Simulation summary

CuNb2Se6 [No. 12] / r2SCAN+rVV10 / center-to-center distance between adjacent layers in the bulk: 6.26 angstrom / closest atomic contact between neighboring layers: 3.58 angstrom
(01-11)-oriented La3Zn3Ge2SbO14 surface [No. 150], outermost layer O, subsurface Zn, from the bulk band edges / DFT-r2SCAN / VBM depth below vacuum: 7.01 eV